DFT results

Formula & Symmetry & experimental value & Theory & Result \\
\hline
K2Ca(CO3)2 & R-3m & - & r²SCAN & C$_{V}$,m at 50 K 46 J/(mol K); C$_{V}$,m at 100 K 108 J/(mol K); C$_{V}$,m at 200 K 160 J/(mol K); C$_{V}$,m at 298 K 186 J/(mol K); C$_{V}$,m at 600 K 233 J/(mol K); C$_{V}$,m at 1000 K 256 J/(mol K) \\
V6ON5 & I4/mmm & - & PBEsol+DMFT & electronic specific heat coefficient C$_{el}$/T 35.47 mJ/(mol K²) \\
Co$_{3}$Cu$_{4}$ & R3m & - & PBEsol+DMFT & electronic specific heat coefficient C$_{el}$/T 58.982 mJ/(mol K²) \\
ordered CdSe$_{0.5}$Te$_{0.5}$ & I$\bar{4}$2d & - & PBEsol & lowest optical phonon frequency at Γ (imaginary shown as negative) 37.11 cm⁻¹; average linear thermal expansion coefficient at 300 K 4.222 ppm/K; heat-capacity-weighted average of the mode Grüneisen parameters at 300 K 0.455; constant-pressure heat capacity at 300 K 48.52 J/(mol K); third-law entropy at 298.15 K 91.04 J/(mol K) \\
AgHg$_{2}$PO$_{4}$ & Pbam & - & r²SCAN & C$_{V}$,m at 50 K 58.4 J/(mol K); C$_{V}$,m at 100 K 94.4 J/(mol K); C$_{V}$,m at 200 K 131.2 J/(mol K); C$_{V}$,m at 298 K 152.0 J/(mol K); C$_{V}$,m at 600 K 181.6 J/(mol K); C$_{V}$,m at 1000 K 192.0 J/(mol K) \\
YAl & Cmcm & density = 3.921 g/cm³ (X-ray density) & r²SCAN & energy above the ground-state hull 9 meV per atom; cohesive energy 4.33 eV atom⁻¹; total DOS at the Fermi energy 0.64 per eV per atom; Sommerfeld parameter γ from the bare DOS at E$_{F}$ 3.02 mJ/(mol K²); mass per unit volume 3.76 g/cc \\
MgNi$_{2}$H$_{3}$ & Cmce & - & r²SCAN & energy above the ground-state hull 0.0 meV per atom; cohesive energy 3.20 eV atom⁻¹; total DOS at the Fermi energy 0.19 per eV per atom; Sommerfeld parameter γ from the bare DOS at E$_{F}$ 2.64 mJ/(mol K²); mass per unit volume 5.30 g/cc \\
La2Mo2C3 & P21/c & - & r²SCAN & energy above the ground-state hull 0.0 meV per atom; cohesive energy 6.28 eV atom⁻¹; total DOS at the Fermi energy 0.41 per eV per atom; Sommerfeld parameter γ from the bare DOS at E$_{F}$ 6.79 mJ/(mol K²); mass per unit volume 7.32 g/cc \\
La$_{2}$CoRh & Amm2 & - & r²SCAN & energy above the ground-state hull 133 meV per atom; cohesive energy 4.84 eV atom⁻¹; total DOS at the Fermi energy 0.56 per eV per atom; Sommerfeld parameter γ from the bare DOS at E$_{F}$ 5.28 mJ/(mol K²); mass per unit volume 7.56 g/cc \\
C15 ScCo$_{2}$ & - & - & a learned potential, harmonic, on a structure that the potential relaxed and DFT didn't & ω$_{upper}$/ω$_{lower}$ of the lowest phonon gap (MLIP, 1 if none) 1; E$_{ZP}$ (ML potential) 35.6 meV per atom; vibrational entropy at 298 K from a machine-learning potential 87.3 J/(mol K) \\
Ca$_{3}$BiO$_{6}$ & R$\bar{3}$ & - & r²SCAN & C$_{V}$,m at 50 K 33 J/(mol K); C$_{V}$,m at 100 K 95 J/(mol K); C$_{V}$,m at 200 K 176 J/(mol K); C$_{V}$,m at 298 K 209 J/(mol K); C$_{V}$,m at 600 K 238 J/(mol K); C$_{V}$,m at 1000 K 245 J/(mol K) \\
Cr$_{2}$Mn$_{21}$C$_{6}$ & P1 & - & r²SCAN & energy above the ground-state hull 90 meV per atom; cohesive energy 4.13 eV atom⁻¹; total DOS at the Fermi energy 0.45 per eV per atom; Sommerfeld parameter γ from the bare DOS at E$_{F}$ 31.0 mJ/(mol K²); mass per unit volume 7.19 g/cc \\
Co3Al4 & I4/mmm & - & PBEsol+DMFT & electronic specific heat coefficient C$_{el}$/T 60.179 mJ/(mol K²) \\
Ca$_{2}$IrRhO$_{6}$ & C2/m & - & PBEsol+DMFT & electronic specific heat coefficient C$_{el}$/T 11.60 mJ/(mol K²) \\
Mg$_{6}$Rh$_{5}$Pd & Cmmm & - & r²SCAN & energy above the ground-state hull 2 meV per atom; cohesive energy 3.99 eV atom⁻¹; total DOS at the Fermi energy 0.45 per eV per atom; Sommerfeld parameter γ from the bare DOS at E$_{F}$ 12.7 mJ/(mol K²); mass per unit volume 7.14 g/cc \\
Mg$_{2}$Ni$_{4}$ZnGe$_{3}$ & P$\bar{4}$m2 & - & r²SCAN & energy above the ground-state hull 105 meV per atom; cohesive energy 3.74 eV atom⁻¹; total DOS at the Fermi energy 0.53 per eV per atom; Sommerfeld parameter γ from the bare DOS at E$_{F}$ 12.5 mJ/(mol K²); mass per unit volume 6.45 g/cc \\
CaCoSi$_{2}$ & P2$_{1}$/m & - & PBEsol+DMFT at 600 K with a fixed double counting & magnetic-ion character at the poorer band edge in DMFT, set to 0 if gapless or if a wide band determines the gap 0.00 %; electronic heat capacity coefficient by DMFT 3.6 mJ/(mol K²) \\
Ti3Co2Sn3 & P-62m & - & r²SCAN & energy above the ground-state hull 98 meV per atom; cohesive energy 4.43 eV atom⁻¹; total DOS at the Fermi energy 0.66 per eV per atom; Sommerfeld parameter γ from the bare DOS at E$_{F}$ 12.40 mJ/(mol K²); mass per unit volume 7.57 g/cc; energy of formation including the spin-orbit interaction -0.273 eV atom⁻¹ \\
Sc$_{3}$NiGa$_{3}$Si$_{2}$ & P$\bar{6}$2m & - & r²SCAN & energy above the ground-state hull 33 meV per atom; cohesive energy 4.55 eV atom⁻¹; total DOS at the Fermi energy 0.39 per eV per atom; Sommerfeld parameter γ from the bare DOS at E$_{F}$ 8.37 mJ/(mol K²); mass per unit volume 5.23 g/cc \\
Pt$_{5}$GeSb & P4/mmm & - & r²SCAN & energy above the ground-state hull 108 meV per atom; cohesive energy 5.20 eV atom⁻¹; total DOS at the Fermi energy 0.58 per eV per atom; Sommerfeld parameter γ from the bare DOS at E$_{F}$ 9.52 mJ/(mol K²); mass per unit volume 16.38 g/cc; energy of formation including the spin-orbit interaction -0.181 eV atom⁻¹ \\
Ir3BiBa4O12 & C2/m & - & r²SCAN & energy above the ground-state hull 1 meV per atom; cohesive energy 5.17 eV atom⁻¹; total DOS at the Fermi energy 0.21 per eV per atom; Sommerfeld parameter γ from the bare DOS at E$_{F}$ 10.0 mJ/(mol K²); mass per unit volume 8.43 g/cc; energy of formation including the spin-orbit interaction -1.866 eV atom⁻¹ \\
RbPu2Br5 & I4/mcm & - & r²SCAN+rVV10 & energy above the ground-state hull 0.0 meV per atom; cohesive energy 3.86 eV atom⁻¹; total DOS at the Fermi energy 0.84 per eV per atom; Sommerfeld parameter γ from the bare DOS at E$_{F}$ 15.76 mJ/(mol K²); mass per unit volume 6.65 g/cc; energy of formation including the spin-orbit interaction -1.839 eV atom⁻¹ \\
NiAuSn$_{2}$ & P$\bar{3}$m1 & - & r²SCAN & energy above the ground-state hull 0.0 meV per atom; cohesive energy 3.85 eV atom⁻¹; total DOS at the Fermi energy 0.47 per eV per atom; Sommerfeld parameter γ from the bare DOS at E$_{F}$ 4.44 mJ/(mol K²); mass per unit volume 10.48 g/cc; energy of formation including the spin-orbit interaction -0.204 eV atom⁻¹ \\
YPd & Cmcm & - & r²SCAN & C$_{V}$,m at 50 K 23.2 J/(mol K); C$_{V}$,m at 100 K 39.8 J/(mol K); C$_{V}$,m at 200 K 47.0 J/(mol K); C$_{V}$,m at 298 K 48.6 J/(mol K); C$_{V}$,m at 600 K 49.6 J/(mol K); C$_{V}$,m at 1000 K 49.8 J/(mol K) \\